Calculated properties

| crystal | space group | theory | remark | result |
|---|---|---|---|---|
| monoclinic Pd2Ag3Au4 | C2/m | r2SCAN | - | unit cell volume (18 atoms) 302.4 Å³ |
| orthorhombic ordered SnZr0.5Ti0.5O3 | Amm2 | WC | doubtful: it relaxed to a cell whose proportions differ from the given one's by over 8% | cell volume 269.3 Å³; number of atoms in the cell 20 |
| antifluorite Rb2Te | Fm-3m | r2SCAN | - | volume of the unit cell (Z = 4) 624.7 Å³ |
| orthorhombic Mg2Si3 | Pnnm | LDA | - | unit cell volume (Z = 2) 184.5 Å³; volume per atom 18.45 Å³ |
| triclinic TcAs23Te24Se24 | P1 | r2SCAN+rVV10 | - | unit cell volume 2058 Å³; number of atoms in the cell 72; volume per atom 28.58 Å³ |
| trigonal ordered Si1.5Ge0.5C | P3m1 | MACE-MPA-0 (machine-learned potential) | - | unit cell volume (12 atoms) 160.7 Å³ |
| trigonal Ca2SF2 | P-3m1 | PET-OMat-S (machine-learned potential) | - | unit-cell volume 88.67 Å³; number of atoms in the cell 5 |
| NiAs-type PtPb | - | vdW-DF-cx | - | unit cell volume 88.40 Å³; number of formula units Z 2 |
| Nb3Ga4 | Immm | r2SCAN | - | cell volume (Z = 2) 229.0 Å³; volume per atom 16.36 Å³ |
| orthorhombic Lu2Cu2SrPbSe6 | Amm2 | WC | - | unit cell volume 551.2 Å³; number of formula units Z 2; volume per atom 22.97 Å³ |
| tetragonal NdTe2 | P4/nmm | revPBE+D3 | - | unit cell volume (Z = 2) 176.3 Å³ |
| tetragonal SrMgPtGe2 | I-4m2 | HSE12 | - | unit cell volume 203.6 Å³; number of formula units Z 2 |